- MgTi₂O₄ in R3m, No. 160: r²SCAN+DMFT at 600 K with no U on the anions, paramagnetic first plasmon energy from dynamical mean-field theory, for the best-conducting or mean polarisation 1.63 eV